Task: estimate the HSE06 result for Co2In2Sr (I4/mmm, No. 139).
Answer: conventional cell volume 203.4 Å³ and number of formula units Z 2

Task: estimate the SevenNet-0 (machine-learned potential) result for ferroelectric LiNbO3 (R3c, No. 161).
Answer: conventional cell volume (hexagonal axes, Z = 6) 334.1 Å³

Task: estimate the EAM (force field) result for AuFePt2 (R-3m, No. 166).
Answer: conventional cell volume (hexagonal axes) 172.4 Å³, number of atoms in the cell 12 and volume per atom 14.37 Å³

Q: What does r²SCAN give for AlGa3N4 (Cm, No. 8)?
A: The conventional cell volume is 178.1 Å³, the number of atoms in the cell is 16 and the volume per atom is 11.13 Å³.

Task: estimate the OFR2 result for Zr3In2Al (P4/mmm).
Answer: conventional cell volume 123.6 Å³ and number of atoms in the cell 6

Task: estimate the r2SCAN+rVV10 result for MoNi2Te6 (C2/m, No. 12) (remark: not the ground state).
Answer: conventional cell volume 443.8 Å³ and number of atoms in the cell 18

Task: estimate the r²SCAN result for AsHf2Rh5 (Pbam, No. 55).
Answer: conventional cell volume 242.2 Å³, number of atoms in the cell 16 and volume per atom 15.14 Å³

Task: estimate the r²SCAN result for Ru2Si2Sm (I4/mmm, No. 139).
Answer: conventional cell volume 173.1 Å³, number of formula units Z 2 and volume per atom 17.31 Å³

Task: estimate the PBEsol result for N2NbTa (P-6m2, No. 187).
Answer: conventional cell volume 42.55 Å³, number of formula units Z 1 and volume per atom 10.64 Å³

Q: What does HSE06 give for BCo2 (I4/mcm, No. 140)?
A: The conventional cell volume (12 atoms) is 104.1 Å³ and the volume per atom is 8.675 Å³.

Task: estimate the PBEsol result for WIr2Ni (I4/mmm).
Answer: conventional cell volume 108.5 Å³, number of formula units Z 2 and volume per atom 13.56 Å³

Q: What does r²SCAN give for Mg2Ni6BC (Fm-3m)?
A: The conventional cell volume (40 atoms) is 441.2 Å³ and the volume per atom is 11.03 Å³.

Task: estimate the r²SCAN result for Ba6Au3Sb2As (C2/c).
Answer: conventional cell volume (48 atoms) 1633 Å³

Q: What does Stillinger-Weber (force field) give for SSeZn2 (P3m1, No. 156)?
A: The conventional cell volume is 342.0 Å³, the number of formula units Z is 4 and the volume per atom is 21.38 Å³.

Q: What does PBE give for MgBa6Sc (P-6m2)?
A: The conventional cell volume is 397.8 Å³ and the number of atoms in the cell is 8.

Task: estimate the r2SCANh result for AsDy (Fm-3m, No. 225).
Answer: conventional cell volume 195.4 Å³ and number of formula units Z 4

Q: What does AM05 give for As4Re5 (I4/m, No. 87)?
A: The conventional cell volume is 296.5 Å³ and the number of formula units Z is 2.

Task: estimate the PBEsol result for Ru4SnN2O (P-6m2).
Answer: conventional cell volume 94.65 Å³ and number of atoms in the cell 8

Task: estimate the r2SCAN+rVV10 result for Cl4Si (P21/c, No. 14).
Answer: conventional cell volume (Z = 4) 547.4 Å³ and volume per atom 27.37 Å³

Task: estimate the Stillinger-Weber (force field) result for Cd3HgS4 (R3m, No. 160).
Answer: conventional cell volume (hexagonal axes) 597.8 Å³ and number of formula units Z 3

Q: What does optB88-vdW give for cubic CaMnO3 (remark: not the ground state)?
A: The conventional cell volume (5 atoms) is 52.80 Å³.

Q: What does r²SCAN give for AgAu6CuSc4 (I4mm, No. 107)?
A: The conventional cell volume is 431.1 Å³ and the number of formula units Z is 2.

Q: What does PBE give for chalcopyrite AgGaSe2?
A: The conventional cell volume is 413.1 Å³, the number of atoms in the cell is 16 and the volume per atom is 25.82 Å³.

Task: estimate the r²SCAN result for BaAg4O3 (Pbcm).
Answer: conventional cell volume (Z = 4) 579.2 Å³ and volume per atom 18.10 Å³